Calculations on AlBaGa$_{2}$Pd$_{2}$ (No. 63) with r²SCAN yield a plasma frequency of 3.53 eV, a rms Fermi velocity of 4.74 ×10⁵ m/s, a resistivity times mean free path of 20.1 ×10⁻¹⁶ Ω m², a lowest plasma frequency of 3.30 eV, a highest plasma frequency of 3.65 eV and a resistivity times mean free path along best axis of 15.8 ×10⁻¹⁶ Ω m².

With r²SCAN+rVV10, we obtain for Mo(110)/cubic ZrO$_{2}$(111) (remark: this method failed a lab check: work of separation) a work of separation of 1.76 J/m².

With r²SCAN+U, we obtain for LaNiO$_{3}$ (No. 167) a vibrational free energy (50 K) of 55 meV/atom, a vibrational free energy (100 K) of 53 meV/atom, a vibrational free energy (200 K) of 43 meV/atom, a vibrational free energy (298 K) of 24 meV/atom, a vibrational free energy (600 K) of -72 meV/atom and a vibrational free energy (1000 K) of -256 meV/atom.

Calculations on Cr3Si-type HgTi$_{3}$ with HISS yield a lowest optical phonon at the zone centre (negative if imaginary) of 103.0 cm⁻¹.

With HSE06, we obtain for O$_{7}$Si$_{2}$Tl$_{6}$ (No. 147) a calculated least direct gap of 2.20 eV and a calculated band gap with spin-orbit coupling of 2.08 eV.

With r²SCAN, we obtain for Ca$_{4}$NPSe (No. 63) an elastic constant (C11) of 112 GPa, an elastic constant (C12) of 28.0 GPa, an elastic constant (C13) of 37.8 GPa, an elastic constant (C22) of 129 GPa, an elastic constant (C23) of 29.7 GPa and an elastic constant (C33) of 111 GPa.

Calculations on LaSiZn (No. 119) with LDA (remark: doubtful: it includes the strain energy of another functional's geometry) yield a formation energy of -0.62 eV per atom.

Calculations on Cr$_{5}$GaS$_{8}$ (No. 8) with r²SCAN shifted to the HSE06 gap yield a refractive index at 589 nm (at 6° from a) of 3.36, a refractive index at 589 nm (nearly perpendicular to the ab plane) of 3.48 and a refractive index at 589 nm (along b) of 3.63.

Calculations on AgAuS$_{3}$ (No. 14) with HSE06 yield a calculated least direct gap of 1.72 eV, a calculated band gap with spin-orbit coupling of 1.65 eV and a calculated least direct gap with spin-orbit coupling of 1.69 eV.

With r²SCAN+D3(BJ), we obtain for Hf$_{3}$Se$_{5}$Te$_{3}$Ti (No. 156) (+0.8% [1$\bar{1}$00] uniaxial strain) an energy relative to the unstrained cell of 0.521 meV/atom and a uniaxial stress, positive in tension of 0.797 GPa.

Calculations on GeO (No. 31) (T/K = 600) with r²SCAN+rVV10 yield a median speed (heat carriers along the best direction) of 2.6 km/s and a median lifetime (heat carriers along the best direction) of 3.9 ps.

Calculations on PbTe(100)/Ba$_{2}$OTe(001) with r²SCAN+rVV10 yield a work of separation of 0.411 J/m², a shortest distance across of 3.34 Å and an interface dipole of 0.820 eV.

With r²SCAN, we obtain for NiRhPt (Cm) a formation energy of -0.05 eV per atom.

Calculations on a Mg-on-Zn antisite in HgMg$_{2}$S$_{4}$Zn (No. 121) (under the most favorable growth conditions for the defect) with r²SCAN with HSE06 band edges (remark: further charges may be stable) yield a formation energy with Fermi level in mid gap of 0.02 eV.

With r²SCAN+rVV10, we obtain for KCdSb (Pnma) an energy above hull of 0.0 meV/atom, a cohesive energy of 2.20 eV/atom, a density of 5.09 g/cm³ and a formation energy with spin-orbit coupling of -0.520 eV/atom.

With r²SCAN, we obtain for Li3Ce3TiS8 (R-3m) a nearest neighbours (Ti–S) of 2.49 Å, a nearest neighbours (Li–S) of 2.72 Å and a nearest neighbours (Ce–S) of 2.80 Å.